orthorhombic molybdenum ditelluride by r2SCAN+rVV10 => PDOS(E_F) of molybdenum 4d orbitals per eV per atom of Mo 0.22, PDOS(E_F) of tellurium 5s orbitals per eV per atom of Te 0.003, PDOS(E_F) of tellurium 5p orbitals per eV per atom of Te 0.20
Ta-Au compound TaAu₅ (P4/mmm, tetragonal) by r2SCAN+SOC => calculated band gap 0.0 eV
rutile stannic oxide, pair made of a Ga substitutional on Sn and the O vacancy by PBE0 => binding energy of the complex ((Ga(Sn)-V(O))[2+] formed from Ga(Sn)[0] + V(O)[2+], positive means attraction) 0.91 eV, binding energy of the complex ((Ga(Sn)-V(O))[+] formed from Ga(Sn)[-] + V(O)[2+], positive means attraction) 1.50 eV
titanium nickel antimonide TiNi₉Sb₂ (P4/mmm, tetragonal) by DFT-r2SCAN => spectral reflectance R(λ) at 450 nm 56 %, spectral reflectance R(λ) at 550 nm 56 %, spectral reflectance R(λ) at 633 nm 62 %, spectral reflectance R(λ) at 650 nm 63 %
Zr-Co-Cu compound ZrCoCu (Cmcm, orthorhombic) by DFT-r2SCAN => imaginary dielectric function ε_2 (interband only) at 3 eV 13, imaginary dielectric function ε_2 (interband only) at 5 eV 11
Cs₂Hg₂Br₂I₃Cl (Pm, monoclinic), +1.6% uniaxial strain parallel to [001] by DFT (LDA) (remark: doubtful: the cell may not be fully relaxed) => electron effective mass 0.39 m_0
mercury tin arsenide HgSnAs₂ (I4̄2d, tetragonal), (312) face by r2SCAN+rVV10 => surface energy 0.6 J/m2
ZnAt₂ (P4₂/nmc, tetragonal) by DFT (LDA) => hole effective mass (harmonic mean over directions) 0.342 m_0, shear modulus (VRH average) 8.51 GPa, E_Hill 22.12 GPa, c11 48.49 GPa, c12 4.87 GPa